Simulation summary

| compound | space group | system | theory | remark | result |
|---|---|---|---|---|---|
| InCu3AuCo | P3m1 | - | HSEsol | - | calculated band-gap energy 0.00 eV |
| Ni2Sr3Si3 | Cmcm | - | DFT-r2SCAN | - | perceptual lightness L* 70; CIELAB red-green coordinate a* 4; CIELAB b* 3; CIELAB chroma 5 |
| CaIrO3-type Al2O3 | Cmcm | - | DFT-r2SCAN | elastically unstable | elastic stiffness C44 59.3 GPa; elastic stiffness C55 -56.1 GPa; elastic stiffness C66 -53.4 GPa |
| MgBaGe | P4/nmm | - | HSE06 with spin–orbit coupling | - | intrinsic S at T = 300 K (DOS scattering model) 4 uV/K; intrinsic S at T = 600 K (DOS scattering model) 0 uV/K; intrinsic S at T = 900 K (DOS scattering model) -5 uV/K |
| Sn2GaBa | P2_1/m | - | DFT-r2SCAN | - | 5p orbital population per Ba atom (occupied states) 6.0; band center ε_5p − E_F of occupied Ba states -14.38 eV; 4s orbital population per Ga atom (occupied states) 1.2; band center ε_4s − E_F of occupied Ga states -6.82 eV; 4p orbital population per Ga atom (occupied states) 2.3; band center ε_4p − E_F of occupied Ga states -3.70 eV |
| Bi2Se3 | R-3m | (0001) facet | r2SCAN+rVV10 | - | γ_surf 0.15 J m-2 |
| Li2Tl2GeTe4 | C222 | - | r2SCAN+rVV10 | - | net magnetic moment μ 0.00 μB/atom |
| SnPa3K4O12 | Im-3m | - | DFT-r2SCAN | - | spectral reflectance R(λ) at 450 nm 10 %; spectral reflectance R(λ) at 550 nm 9 %; spectral reflectance R(λ) at 633 nm 7 %; spectral reflectance R(λ) at 650 nm 7 % |
| CeI2F | P6_3/mmc | - | r2SCAN+rVV10 | - | formation energy per atom -2.62 eV/atom |
| SnNpF6 | Fm-3m | - | DFT-r2SCAN | - | formation energy per atom -3.31 eV/atom |
| SnPb3SeSTe2 | Cm | 1:1 superlattice | DFT-r2SCAN | - | average distance between Se and its 6 nearest neighbours 3.122 Å; average distance between S and its 6 nearest neighbours 3.065 Å |
| cubic CrSrO3 | - | - | DFT-r2SCAN | - | volume 11.1 Å³ per atom |
| VY3B7 | Cmcm | - | DFT-r2SCAN | - | 4d orbital population per Y atom (occupied states) 2.0; band center ε_4d − E_F of occupied Y states -2.80 eV; 3d orbital population per V atom (occupied states) 3.7; band center ε_3d − E_F of occupied V states -1.97 eV; 2p orbital population per B atom (occupied states) 2.5; band center ε_2p − E_F of occupied B states -3.39 eV |
| CaScZn10 | Pmmm | - | DFT-r2SCAN | - | bulk resistivity times mean free path along the axis where the product is largest 17.6 ×10⁻¹⁶ Ω m² |
| ReRh2 | Cmcm | - | PET-OMat-S (machine-learned potential) | without LO-TO splitting | highest Γ-point phonon frequency 255 cm⁻¹ |
| Ni3Co3S8 | R-3m | - | DFT-r2SCAN | - | net magnetic moment μ 0.17 μB/atom |
| Zn5Cu4Fe | P4/mmm | - | DFT-r2SCAN | - | net magnetic moment μ 0.25 μB/atom |
| MgDy4S7 | Cm | - | the Bethe-Salpeter equation for an X-ray absorption spectrum (on r2SCAN's bands) | - | Bethe–Salpeter S 1s photoabsorption cross section at the lowest-energy peak 0.18 Mb |
| WLa2O6 | P2_12_12_1 | - | DFT-r2SCAN | signs depend on the cell's orientation | nonlinear optical coefficient d14 0.08 pm/V |
| AuCu3-type YSn3 | Pm-3m | - | DFT-r2SCAN | - | volume 25.9 Å³ per atom |
| CdLaSi | P6_3/mmc | - | DFT-HSE06 | - | electronic DOS in a window of about ±0.2 eV centered on the Fermi energy 0.588 states/eV per atom; Voigt–Reuss–Hill shear modulus 47.53 GPa; polycrystalline Young's modulus (Hill) 116.5 GPa; single-crystal elastic constant C11 155.0 GPa; single-crystal elastic constant C12 50.00 GPa; single-crystal elastic constant C13 41.79 GPa |
| InTaO4 | Cmmm | - | DFT-PBEsol | - | average lattice thermal conductivity at 300 K 14.12 W/(m·K); directionally averaged lattice thermal conductivity at 300 K without isotope scattering 14.13 W/(m·K) |
| TaAl2NaN4 | R-3m | - | DFT-r2SCAN | - | theoretical density 5.71 g/cm^3; E_hull (compound itself excluded from the hull) 124 meV/atom; atomisation energy per atom 5.67 eV/atom |
| Ga2CuAsSe2 | I-4m2 | Ga-site vacancy | r2SCAN with HSE06 band edges | further charges may be stable | double acceptor level (−/2−) above E_v 0.24 eV; double acceptor level (−/2−) below E_c 0.65 eV; triple acceptor level (2−/3−) above E_v 0.59 eV; triple acceptor level (2−/3−) below E_c 0.30 eV |